[r2SCAN] copper gold gallium selenide (CuAuGa2Se4) in I-42m: formation energy = -0.5 eV atom⁻¹